With r2SCAN+rVV10, we obtain for CoNbSe4 [Pmn2_1] a ΔE_hull of 10 meV/atom, a cohesive energy per atom of 4.44 eV per atom, an electronic DOS g(EF) of 0.19 per eV per atom, a bare electronic specific heat coefficient γ of 2.64 mJ/(mol K²) and a crystallographic density Dx of 6.25 g/cm³.
Calculations on CaMgCo2Ge2 [P-3m1] with r²SCAN yield a ΔE_hull of 81 meV/atom, a cohesive energy per atom of 3.81 eV per atom, an electronic DOS g(EF) of 0.47 per eV per atom, a bare electronic specific heat coefficient γ of 6.72 mJ/(mol K²) and a crystallographic density Dx of 5.29 g/cm³.
With r²SCAN, we obtain for Mn2Pt5In [Pbam] a ΔE_hull of 15 meV/atom, a cohesive energy per atom of 5.26 eV per atom, an electronic DOS g(EF) of 0.29 per eV per atom, a bare electronic specific heat coefficient γ of 5.44 mJ/(mol K²), a crystallographic density Dx of 15.96 g/cm³ and a SOC-corrected formation energy of -0.570 eV per atom.
Calculations on Sc9In2Al [P4/mmm] with r²SCAN yield a ΔE_hull of 24 meV/atom, a cohesive energy per atom of 4.05 eV per atom, an electronic DOS g(EF) of 0.64 per eV per atom, a bare electronic specific heat coefficient γ of 18.2 mJ/(mol K²) and a crystallographic density Dx of 4.02 g/cm³.
With r²SCAN, we obtain for HfRhSi2 [Cmcm] a ΔE_hull of 101 meV/atom, a cohesive energy per atom of 6.04 eV per atom, an electronic DOS g(EF) of 0.47 per eV per atom, a bare electronic specific heat coefficient γ of 4.40 mJ/(mol K²), a crystallographic density Dx of 8.95 g/cm³ and a SOC-corrected formation energy of -0.752 eV per atom.
Calculations on Y6SnTe2Se3 [C2/m] with r2SCAN+rVV10 yield a ΔE_hull of 25 meV/atom, a cohesive energy per atom of 5.27 eV per atom, an electronic DOS g(EF) of 0.39 per eV per atom, a bare electronic specific heat coefficient γ of 11.2 mJ/(mol K²), a crystallographic density Dx of 5.99 g/cm³ and a SOC-corrected formation energy of -1.716 eV per atom.
Calculations on Ca2MnIr3Si4 [P-4m2] with r²SCAN yield a ΔE_hull of 76 meV/atom, a cohesive energy per atom of 5.56 eV per atom, an electronic DOS g(EF) of 0.50 per eV per atom, a bare electronic specific heat coefficient γ of 11.8 mJ/(mol K²), a crystallographic density Dx of 8.15 g/cm³ and a SOC-corrected formation energy of -0.813 eV per atom.
Calculations on Ca2ScRh4As3 [P-4m2] with r²SCAN yield a ΔE_hull of 39 meV/atom, a cohesive energy per atom of 4.82 eV per atom, an electronic DOS g(EF) of 0.44 per eV per atom, a bare electronic specific heat coefficient γ of 10.3 mJ/(mol K²) and a crystallographic density Dx of 6.99 g/cm³.